Simulation summary

r²SCAN run on Sc5GeS5 in No. 12 finished: conventional cell volume (Z = 2) = 436.7 Å³, volume per atom = 19.85 Å³
HSE06+D3 run on Bi2GeTe4 in No. 166 finished: conventional cell volume (hexagonal axes) = 638.0 Å³, number of formula units Z = 3
PBEsol run on TiNiSi2 in No. 31 finished: conventional cell volume (Z = 2) = 101.5 Å³, volume per atom = 12.68 Å³
r²SCAN+U run on CuCrO2 in No. 166 finished: conventional cell volume (hexagonal axes, Z = 3) = 130.8 Å³
r²SCAN run on Mn2NiSn in No. 216 finished: conventional cell volume (16 atoms) = 237.3 Å³
PET-OMat-S (machine-learned potential) run on CsSrI3 in No. 221 finished: conventional cell volume = 271.9 Å³, number of atoms in the cell = 5
PBEsol run on Ti2NbN3 in I4/mmm finished: conventional cell volume = 117.0 Å³, number of formula units Z = 2, volume per atom = 9.746 Å³
HSEsol run on Ag2In2GeSe6 in Cc finished: conventional cell volume (Z = 4) = 1138 Å³
vdW-DF run on ZnY2SiN4 in No. 121 finished: conventional cell volume = 239.2 Å³, number of atoms in the cell = 16
r²SCAN+rVV10 run on RbNa(N3)2 in Pnma finished: conventional cell volume = 608.3 Å³, number of atoms in the cell = 32
PET-OMAD-S (machine-learned potential) run on Ba2AgO2Br in No. 166 finished: conventional cell volume (hexagonal axes) = 477.1 Å³, number of atoms in the cell = 18
r²SCAN+D3(BJ) run on CaHg2SnO5 in No. 156 finished: conventional cell volume (9 atoms) = 118.5 Å³
r²SCAN run on Hf2Co in No. 227 finished: conventional cell volume (96 atoms) = 1712 Å³, volume per atom = 17.83 Å³
SevenNet-0+D3(BJ) (machine-learned potential) run on In2Ga2SeS2Te in No. 8 finished: conventional cell volume = 429.3 Å³, number of atoms in the cell = 16
rVV10 run on Pb4Cd2Se5Te in No. 164 finished: conventional cell volume = 350.1 Å³, number of formula units Z = 1
HISS run on AgAuGa2Te8 in No. 2 (remark: doubtful: it relaxed to a cell whose proportions differ from the given one's by over 8%) finished: conventional cell volume (12 atoms) = 355.6 Å³
PBE run on Cs2PbSnBr6 in No. 123 finished: conventional cell volume = 422.8 Å³, number of formula units Z = 1, volume per atom = 42.28 Å³
r²SCAN run on RuBe2Zn in No. 123 finished: conventional cell volume (Z = 1) = 42.28 Å³, volume per atom = 10.57 Å³
r²SCAN run on Na2BeSbH in R3m finished: conventional cell volume (hexagonal axes) = 292.3 Å³, number of atoms in the cell = 15
PBEsol run on TiTaSi in No. 129 finished: conventional cell volume (Z = 2) = 97.29 Å³, volume per atom = 16.21 Å³
PBE run on CrAsTe in No. 31 finished: conventional cell volume (Z = 2) = 133.0 Å³
PET-OMAD-S (machine-learned potential) run on MgGeO3 ilmenite finished: conventional cell volume (hexagonal axes) = 293.7 Å³, number of formula units Z = 6
r²SCAN run on ScMg2Si2 in No. 65 finished: conventional cell volume (Z = 4) = 374.4 Å³
PBE+U run on RbTmCoF6 in No. 74 finished: conventional cell volume (Z = 4) = 678.6 Å³